1. MoScO₄F in Pnma: G0W0 with the Bethe-Salpeter equation (from r2SCAN) calculated optical gap E_opt from G_0W_0 plus the Bethe-Salpeter equation 4.73 eV, lowest direct exciton energy (G0W0+BSE) 4.73 eV, calculated binding energy of the exciton associated with the optical gap 1.91 eV
2. Ca4MgO5 in I4: G0W0 with the Bethe-Salpeter equation (from r2SCAN) calculated optical gap E_opt from G_0W_0 plus the Bethe-Salpeter equation 6.29 eV, lowest direct exciton energy (G0W0+BSE) 6.29 eV, calculated binding energy of the exciton associated with the optical gap 0.54 eV